BaPtGaSn2 (space group I4mm) by PET-OMat-S (machine-learned potential) → volume of the unit cell (10 atoms) 259.5 Å³